Computed values

Formula; Symmetry; Theory; Atomic volume [Å^3/atom]
Sr5Ca3MnFe7O24; Cm; r2SCAN+U; 11
Hf2 W7; P-3m1, trigonal; DFT-r2SCAN; 17